{"compound": "InAlP₂", "space_group": "#156", "method": "DFT-PBEsol", "unit-cell volume [Å³]": 91.20, "number of formula units Z": 1}